Computed values

BiSbF8 [P2_1/m, monoclinic] / r2SCAN+rVV10 shifted to the HSE06 gap / long-wavelength index of refraction 1.60 / clamped-ion dielectric permittivity ε(∞) 2.56 / index of refraction at 589 nm 1.62 / Δn (long-wavelength limit) 0.032 / refractive-index anisotropy at 589 nm 0.033 / Abbe's number 49
V2Ru3Si2 [R3m, rhombohedral] / HSE06 / calculated direct band gap 1.40 eV / calculated fundamental gap including spin–orbit effects 0.74 eV / calculated lowest direct energy gap with spin–orbit effects 1.37 eV
SrPt3P [P4/nmm], (001) surface, ending in P over 4 Pt / r²SCAN / electron work function 5.3 eV
K5TlBr6 [C2/m, monoclinic] / HSE06 / calculated bandgap 5.0 eV